Computed values

## Fr$_2$EuAgBr$_6$ (Fm$\bar{3}$m)
r²SCAN+rVV10 results
absorption of a small sphere in water (400 to 700 nm): 0.87 μm²/μm³
absorption of a small sphere in water (700 to 1350 nm): 2.9 μm²/μm³

## Ba$_5$In$_4$Bi$_5$ (P4nc)
r²SCAN+rVV10 results
shear modulus: 14 GPa
Young's modulus: 36 GPa